r2SCAN gives Pd5PtIn6 (Cmmm, No. 65) a width of the photon-energy range with hyperbolic dispersion of 0.00 eV and a mean imaginary part of the interband dielectric function from 800 to 2500 nm of 5.6. r2SCAN predicts that Zr4Al3C6 (P6_3/mmc, No. 194) (remark: metallic, and in good metals electrons carry most of the heat) has a Pugh's ratio B/G of 1.25, a longitudinal wave velocity of 8.97 km s⁻¹, a transverse speed of sound of 5.59 km s⁻¹, an average sound velocity of 6.16 km s⁻¹, a θD of 793 K and a minimal lattice thermal conductivity (k_min) of 2.1 W m-1 K-1. r2SCAN + spin-orbit coupling predicts that mobile electrons in BaLaAgSe3 (Cmcm, No. 63) has a thermoelectric power (TEP) at 600 K with doping of 1e+18 per cubic centimetre of -561 μV K⁻¹, a thermoelectric power (TEP) at 600 K with doping of 1e+19 per cubic centimetre of -364 μV K⁻¹, a thermoelectric power (TEP) at 600 K with doping of 1e+20 per cubic centimetre of -178 μV K⁻¹ and a thermoelectric power (TEP) at 600 K with doping of 1e+21 per cubic centimetre of -51 μV K⁻¹. PBEsol predicts that Co2FeAl (Fm-3m, No. 225) (-3.6% [001] uniaxial strain) has a min. optical phonon freq. at Γ (imag. as negative) of 248.7 cm⁻¹. r2SCAN gives LaNi2Ag3 (P6/mmm) a L* (CIELAB colour) of 81, a CIELAB a* (+ red, − green) of 3, a color parameter b* of 2 and a chroma (C*ab) of 4. r2SCAN+rVV10 predicts that Cc Ga2Se3(010) on I-42d ZnGeP2(110) has a work of separation W_sep of 1.40 J/m^2, a minimum distance across the interface d_min of 2.30 Å and an interfacial dipole shift of -0.644 eV. r2SCAN gives sanguite (KCuCl3) (P21/c) a highest phonon frequency ω_max of 312 cm⁻¹, an average phonon frequency ⟨ω⟩ of 148 cm⁻¹, a Debye temperature θD from the average phonon frequency of 283 K, a largest gap in the phonon spectrum of 56 cm⁻¹, a vibrational zero-point energy of 27.5 meV per atom and a cv at 298 K of 0.566 J/(g K). r2SCAN+rVV10 predicts that C20H16Cu2N4O21V8 (P-1, No. 2) has a hole eff. mass (in-plane) of 2.1 m0, a m*_DOS,h of 2.6 m0, an effective density of states in the valence band at 300 K of 1.1e+20 cm⁻³, an E(VB) − E(VB−1) in the spin channel of the valence-band maximum of 0.12 eV and a splitting between the highest spin-up and highest spin-down valence states of 1.40 eV.